{"formula": "MgZnCd2S3Se", "sg": "Cm", "xc": "r²SCAN+D4", "remark": "doubtful: it includes the strain energy of another functional's geometry", "mixing enthalpy with respect to Cm MgCd3S3Se and Cm MgZn3S3Se [meV/atom]": -0.157}